1. Cd3Ge5Cl16 (Cm): r2SCAN+rVV10 energy above hull (E_hull) 54 meV/atom, cohesive energy (E_coh) 2.97 eV/atom, volumetric mass density 3.20 g/cm^3
2. neodymium magnesium platinum oxide Nd2MgPtO6 (P2_1/c): r2SCAN (remark: 4f levels left out) energy above hull (E_hull) 0.0 meV/atom, volumetric mass density 8.23 g/cm^3, E_form (SOC) -2.707 eV/atom
3. cesium thallium titanium selenide CsTlTiSe3 (C2/m): r2SCAN+rVV10 energy above hull (E_hull) 25 meV/atom, cohesive energy (E_coh) 3.87 eV/atom, volumetric mass density 5.05 g/cm^3, E_form (SOC) -1.156 eV/atom
4. CsNaPbO3 (Cmcm): r2SCAN energy above hull (E_hull) 38 meV/atom, cohesive energy (E_coh) 3.57 eV/atom, volumetric mass density 6.19 g/cm^3, E_form (SOC) -1.351 eV/atom
5. CdGa2Se2S2 (C2): r2SCAN+rVV10 energy above hull (E_hull) 3 meV/atom, cohesive energy (E_coh) 3.49 eV/atom, volumetric mass density 4.70 g/cm^3
6. Ag5SbSe4 (Cmc2_1): r2SCAN energy above hull (E_hull) 0.0 meV/atom, cohesive energy (E_coh) 2.88 eV/atom, volumetric mass density 6.87 g/cm^3, E_form (SOC) -0.172 eV/atom
7. iron platinum antimonide FePtSb6 (C2/m): r2SCAN+rVV10 energy above hull (E_hull) 0.0 meV/atom, cohesive energy (E_coh) 3.68 eV/atom, volumetric mass density 8.36 g/cm^3, E_form (SOC) -0.198 eV/atom
8. Rb3PmF6 (P21/c): r2SCAN (remark: 4f levels left out) energy above hull (E_hull) 36 meV/atom, volumetric mass density 3.96 g/cm^3